DFT results

r2SCAN+U predicts that CoO$_{6}$RuSr$_{2}$ [No. 12] has an isochoric heat capacity (50 K) of 35 J/(mol K), an isochoric heat capacity (100 K) of 94 J/(mol K), an isochoric heat capacity (200 K) of 167 J/(mol K), an isochoric heat capacity (298 K) of 202 J/(mol K), an isochoric heat capacity (600 K) of 235 J/(mol K) and an isochoric heat capacity (1000 K) of 244 J/(mol K).

r2SCAN gives Na$_{2}$O$_{3}$Pd [No. 12] an isochoric heat capacity (50 K) of 11.4 J/(mol K), an isochoric heat capacity (100 K) of 42.6 J/(mol K), an isochoric heat capacity (200 K) of 92.4 J/(mol K), an isochoric heat capacity (298 K) of 117.6 J/(mol K), an isochoric heat capacity (600 K) of 140.4 J/(mol K) and an isochoric heat capacity (1000 K) of 146.4 J/(mol K).